Computed values

Zn4O9As2 (P21/c, monoclinic), Zn_As center, Wyckoff position 4e at (0.34, 0.5, 0.73)
functional: r2SCAN with HSE06 band edges
number of unpaired electrons per defect of charge +2: 1
number of unpaired electrons per defect of charge +1: 0.00
number of unpaired electrons per defect of charge 0: 1
number of unpaired electrons per defect of charge -1: 0.00
number of unpaired electrons per defect of charge -2: 1
number of unpaired electrons per defect of charge -3: 0.00